Simulation summary

sodium strontium tantalum oxide (Na3Sr2TaO6) (C2/m, No. 12) by HSE -> calculated least direct gap 5.33 eV, calculated band gap with spin-orbit coupling 5.31 eV, calculated least direct gap with spin-orbit coupling 5.33 eV
Mg2AlO5B (Pbam, No. 55) by HSE -> calculated least direct gap 7.39 eV
GeSeS (P42/nmc, No. 137) by r2SCAN+D4 -> calculated least direct gap 1.19 eV
lead yttrium silver fluoride (PbYAgF6) (P-31c, No. 163) by HSE -> calculated least direct gap 5.37 eV, calculated band gap with spin-orbit coupling 4.85 eV, calculated least direct gap with spin-orbit coupling 5.06 eV
Ba3ZnPu2O9 (P-3m1) by HSE -> calculated least direct gap 2.96 eV
cesium potassium chromium oxide (CsK2CrO4) (I-42m, No. 121) by HSE -> calculated least direct gap 2.56 eV
barium tin phosphide (BaSn2P2) (R-3m, No. 166) by HSE -> calculated least direct gap 0.19 eV, calculated band gap with spin-orbit coupling 0.15 eV, calculated least direct gap with spin-orbit coupling 0.15 eV
CdI2-type VI2 by HSE -> calculated least direct gap 3.80 eV, calculated band gap with spin-orbit coupling 3.67 eV
Cs3RbTe2O6 (P-3m1, No. 164) by HSE -> calculated least direct gap 4.81 eV, calculated band gap with spin-orbit coupling 4.65 eV, calculated least direct gap with spin-orbit coupling 4.79 eV
CdCu2GeTe3S (Cm, No. 8) by HSE -> calculated least direct gap 0.77 eV, calculated band gap with spin-orbit coupling 0.61 eV
TaNiIn (F-43m) by HSE -> calculated least direct gap 0.36 eV, calculated band gap with spin-orbit coupling 0.10 eV
Ir2SbAsS2 (R3, No. 146) by HSE -> calculated least direct gap 2.45 eV, calculated band gap with spin-orbit coupling 2.15 eV